Calculated properties

Y2Ni3CuAl4 (P-4m2) / r2SCAN / bulk modulus 112 GPa
YHfPt4Ga2 (P-6m2) / r2SCAN / bulk modulus 162 GPa
Ni6GaSe2 (I4mm) / r2SCAN / bulk modulus 132 GPa
Ni3RuSi2 (Pmc21) / r2SCAN / bulk modulus 234 GPa
U3V2O11(SeO4)3 (C2) / r2SCAN+D4 / bulk modulus 23 GPa
PuB2C (R-3m) / r2SCAN / bulk modulus 160 GPa
GaS (R-3m) / r2SCAN+rVV10 / bulk modulus 36 GPa [expt.: GaS (P63/mmc): bulk modulus = 37 GPa]
Al5GaNP3As2 (Pm) / PET-MAD-S 1.6 (machine-learned potential) / bulk modulus 83 GPa
C6H4N2O4 (P21/c) / r2SCAN+rVV10 / bulk modulus 16 GPa
BaAg6Si2 (P4/mmm) / r2SCAN / bulk modulus 81 GPa
Zr2SnN (R3m) / PBEsol / bulk modulus 153 GPa
Sn3SbTe2 (I4mm) / r2SCAN+rVV10 / bulk modulus 42 GPa
Ti2PdPtGa2 (P-6m2) / r2SCAN / bulk modulus 160 GPa
Al5O6(NO2)(OH)2 (P-1) / r2SCAN+rVV10 / bulk modulus 89 GPa
Sc3Cu2Hg4 (P-6) / r2SCAN / bulk modulus 94 GPa
VO2F (Pnma) / r2SCAN+rVV10 / bulk modulus 38 GPa
CoPt3 (Pmmn) / EAM (force field) / bulk modulus 249 GPa
CaAu2Al3 (C2/m) / r2SCAN / bulk modulus 93 GPa
Cs2PtI2Br2 (Pmm2) / HSE06 / bulk modulus 8 GPa
Mg2Zn2Se3Te (C2) / PBEsol / bulk modulus 52 GPa
CsCl-type RuSi (Pm-3m) / r2SCAN / bulk modulus 281 GPa
Fe2Pd4Pt3 (C2/m) / r2SCAN / bulk modulus 210 GPa
SiAs4Te7 (P-3m1) / r2SCAN+rVV10 / bulk modulus 38 GPa
CaF2-type NiSi2 / r2SCAN / bulk modulus 163 GPa
KTa50Te10 (I4/m) / r2SCAN / bulk modulus 45 GPa
YZn2Ge (P4/mmm) / HSE06 / bulk modulus 72 GPa
Ba2CaUO6 (P21/c) / r2SCAN / bulk modulus 104 GPa
Zr2PtAl3 (R-3m) / r2SCAN / bulk modulus 146 GPa
Ba2Y3Se6 (C2/m) / r2SCAN+rVV10 / bulk modulus 49 GPa
ZnTi(SO4)3 (R3c) / r2SCAN / bulk modulus 69 GPa
In3GaAlP5 (R3m) / PET-MAD-S 1.6 (machine-learned potential) / bulk modulus 70 GPa
Ti2CoIr2CuIn2 (P-4m2) / r2SCAN / bulk modulus 182 GPa